First-principles data

With DFT (r2SCAN), we obtain for GdErO₂Se [P3m1] (remark: 4f levels left out) an energy above the ground-state hull of 7 meV atom⁻¹, a ρ of 8.35 g/cc and a net magnetic moment excluding Er 4f moments of 0.00 μB per formula unit.

With r2SCAN+U, we obtain for KFeO(CO3) [P21/c] a calculated band gap Eg of 2.4 eV.

Calculations on PaZrMoO₆ [P-31c] with r2SCAN+U yield a Néel point of 3.8 K, a magnetic transition temperature from mean-field theory (MFT) of 9.9 K, an asymptotic Curie temperature of -3.9 K, a total magnon bandwidth W_mag of 2.0 meV, a maximum spin wave speed c_max of 0.78 km s⁻¹ and a lowest spin-wave speed c_min of 0.26 km s⁻¹.

With DFT (r2SCAN), we obtain for GaAl₃N₄ [P-43m] a single-crystal elastic constant C11 of 302 GPa, a single-crystal elastic constant C12 of 159 GPa and a single-crystal elastic constant C44 of 185 GPa.

With DFT (PBEsol), we obtain for Nd2IrAg [P21/m] a modulus of rigidity of 25 GPa and an elastic modulus of 68 GPa.

With PET-OMat-S (machine-learned potential), we obtain for CaVPt₂Sn [I-4m2] a stiffness matrix element C44 of 24.78 GPa, a VRH Poisson's ratio of 0.388, a polycrystalline longitudinal elastic wave velocity vl of 3.615 km s⁻¹, a S-wave velocity of the polycrystalline material of 1.544 km s⁻¹ and a Debye temperature from elastic constants of 188.8 K.

With DFT (r2SCAN), we obtain for Mn₅GaS₈ [F-43m] a ΔEf of -0.9 eV/atom.

Calculations on Mg₃Ga₁₂Al [P4/mmm] with DFT (r2SCAN) yield a single-crystal elastic constant C11 of 80.7 GPa, a single-crystal elastic constant C12 of 51.3 GPa, a single-crystal elastic constant C13 of 48.0 GPa, a single-crystal elastic constant C33 of 87.0 GPa, a single-crystal elastic constant C44 of 14.8 GPa and a single-crystal elastic constant C66 of 13.9 GPa.

Calculations on hexagonal Co(10-11) on top of chalcopyrite AgAlTe₂(110) with r2SCAN+rVV10 yield a shortest interfacial contact distance of 2.38 Å and an interface dipole potential of 0.52 eV.

With DFT (r2SCAN), we obtain for a (001) slab of Ca₃Zr₂O₇ [Cmcm] an E_vac − E_VBM of 6.4 eV.

With r2SCAN+rVV10, we obtain for IrBr2F2 [Cmmm] a calculated band gap Eg of 0.0 eV.

Calculations on Cs₂BiSbO₄ [C2] with r2SCAN+D3(BJ) yield an orientationally averaged effective hole mass (harmonic average) of 3.770 m_0.